r²SCAN+DMFT at 600 K with a fixed double counting run on Pd3Pb (Pm-3m, cubic), double counting: fixed, bands: r2scan, kelvin: 600 finished: magnetic-ion contribution to the states at the poorer edge of the DMFT gap (0 if there is no gap or a wide band sets it) = 0.00 %
PBEsol+DMFT at 600 K with a fixed double counting run on MoMn4Ru3 (P-6m2, hexagonal), double counting: fixed, bands: pbesol, kelvin: 600 finished: magnetic-ion contribution to the states at the poorer edge of the DMFT gap (0 if there is no gap or a wide band sets it) = 0.00 %
r²SCAN+DMFT at 600 K with a fixed double counting run on Tc2FeB2 (P4/mbm, tetragonal), double counting: fixed, kelvin: 600 finished: magnetic-ion contribution to the states at the poorer edge of the DMFT gap (0 if there is no gap or a wide band sets it) = 0.00 %
PBEsol+DMFT at 600 K run on Mn2Ti7Nb2N9 (I4/mmm), double counting: following, bands: pbesol, kelvin: 600 finished: magnetic-ion contribution to the states at the poorer edge of the DMFT gap (0 if there is no gap or a wide band sets it) = 0.00 %
r²SCAN+DMFT at 600 K with a fixed double counting run on PrCoB (P4/nmm, tetragonal) (remark: 4f levels left out) finished: magnetic-ion contribution to the states at the poorer edge of the DMFT gap (0 if there is no gap or a wide band sets it) = 0.00 %
r²SCAN+DMFT at 600 K with a fixed double counting run on tetragonal FeV2O4, double counting: fixed, kelvin: 600 finished: magnetic-ion contribution to the states at the poorer edge of the DMFT gap (0 if there is no gap or a wide band sets it) = 0.00 %
r²SCAN+DMFT at 600 K with a fixed double counting run on Ta2V6Ru16ZnGe7 (Fm-3m), double counting: fixed, bands: r2scan, kelvin: 600 finished: magnetic-ion contribution to the states at the poorer edge of the DMFT gap (0 if there is no gap or a wide band sets it) = 0.00 %
r²SCAN+DMFT at 600 K with a fixed double counting run on K2Ti5Se8 (Pm, monoclinic), double counting: fixed, bands: r2scan, kelvin: 600 finished: magnetic-ion contribution to the states at the poorer edge of the DMFT gap (0 if there is no gap or a wide band sets it) = 0.00 %
PBEsol+DMFT at 600 K run on AgCuO2 (C2/m, monoclinic), double counting: following, bands: pbesol, kelvin: 600 finished: magnetic-ion contribution to the states at the poorer edge of the DMFT gap (0 if there is no gap or a wide band sets it) = 0.00 %
r²SCAN+DMFT at 600 K with a fixed double counting run on Mn2Al9 (Amm2, orthorhombic) finished: magnetic-ion contribution to the states at the poorer edge of the DMFT gap (0 if there is no gap or a wide band sets it) = 0.00 %
PBEsol+DMFT at 600 K run on BaMn2O4 (Pbcn, orthorhombic), double counting: following, bands: pbesol, kelvin: 600 finished: magnetic-ion contribution to the states at the poorer edge of the DMFT gap (0 if there is no gap or a wide band sets it) = 61 %
PBEsol+DMFT at 600 K with J = 0.55 eV and a fixed double counting run on Ti12MnAl3 (P-6m2, hexagonal), j: 0.55, double counting: fixed, bands: pbesol, kelvin: 600 finished: magnetic-ion contribution to the states at the poorer edge of the DMFT gap (0 if there is no gap or a wide band sets it) = 0.00 %